{"formula": "cubic SrZrO3", "case": "(211) facet", "xc": "DFT-r2SCAN", "surface energy [J/m2]": 1.40}
{"formula": "Zn2PN3(100) with a polar orthorhombic zirconia(210) overlayer", "xc": "r2SCAN+rVV10 with HSE06 band edges", "valence offset (film less substrate) [eV]": -1.59, "conduction offset (film less substrate) [eV]": -0.297}
{"formula": "Ga2AlPAs2", "sg": "I-4m2", "case": "at 0.5 GPa", "xc": "DFT-PBEsol", "calculated band gap [eV]": 1.32}
{"formula": "tetragonal SrTiO3", "sg": "I4/mcm", "xc": "DFT-r2SCAN", "energy of formation [eV/atom]": -3.45, "observed": "SrTiO3 (Pm-3m): formation enthalpy -1680.7 kJ/mol (298 K)"}
{"formula": "AcCd", "sg": "Pm-3m", "xc": "DFT-r2SCAN", "states at the Fermi level [per eV per atom]": 1.06}
{"formula": "Sr2SiSe4", "sg": "Ama2", "xc": "DFT-r2SCAN", "refractive indices for light polarised (along a)": 2.261, "refractive indices for light polarised (along b)": 2.223, "refractive indices for light polarised (along c)": 2.286}
{"formula": "a-SiO2/(Ce,Yb)O_x/a-HfO2 (Ce:Yb = 50:50 in the interlayer)", "xc": "DFT-r2SCAN", "remark": "a learned potential made the glass", "threshold shift [V]": -0.383, "added thickness [Å]": 2.76, "energy per cation from its crystalline oxide [eV]": 0.322}
{"formula": "Cu3Au-type PtNi3", "xc": "PBEsol+DMFT", "largest lasting moment of a d shell in the paramagnet [μB]": 0.324, "largest instantaneous moment of a d shell [μB]": 1.056, "mass enhancement of the quasiparticles": 1.996}